* Ti<sub>4</sub>PdCu in P4/mmm, No. 123: r²SCAN formation energy -0.28 eV/atom
* Ca<sub>5</sub>Ga<sub>3</sub> in I4/mcm, No. 140: r²SCAN formation energy -0.44 eV/atom
* Ru<sub>3</sub>CuAl<sub>4</sub> in P4/mmm, No. 123: GGA-PBEsol formation energy -0.60 eV/atom
* Magnéli phase W<sub>10</sub>O<sub>29</sub>: SCAN formation energy -2.27 eV/atom [experiment: formation enthalpy -2.15 eV/atom (monoclinic)]
* Mg<sub>2</sub>Pd<sub>8</sub>Sb in Immm, No. 71: r²SCAN formation energy -0.44 eV/atom
* PtAu<sub>2</sub>Cu in Cmmm, No. 65: HSE06 formation energy -0.07 eV/atom
* KGeAs in P3m1: PBEsol+D3 formation energy -0.32 eV/atom
* Ba<sub>2</sub>YCu<sub>4</sub>O<sub>8</sub> (Y124): r2SCAN+U formation energy -1.92 eV/atom